Computed values

monoclinic Ba2B6O9(OH)4 in P21, #4, geometry optimized with r2SCAN; LAK; theoretical band gap 6.0 eV
tetragonal Fr2VCl5 in P4/mmm, #123; HSE; theoretical band gap 3.0 eV
monoclinic CsGaSe2 in C2/c, #15; HSE; theoretical band gap 3.5 eV
trigonal ScInAl2O6 in P-3m1, #164; HSE; theoretical band gap 4.7 eV
CuTi2Sb3 in P-4m2; PBEsol+DMFT; theoretical band gap 0.0 eV
rhombohedral Cs2PbNp3S8 in R3m, #160; HSE; theoretical band gap 2.3 eV
monoclinic mercury(II) cyanamide in P21/c, #14, (010) plane strained biaxially by +3%; CAM-B3LYP; theoretical band gap 6.5 eV
tetragonal Hf5Fe4Ga in P4/mmm, #123; HSE; theoretical band gap 0.0 eV